Simulation summary

Calculations on stishovite (SiO2) (P4_2/mnm, #136) with WC yield a total energy with respect to the P1 structure of -106.8 meV per atom.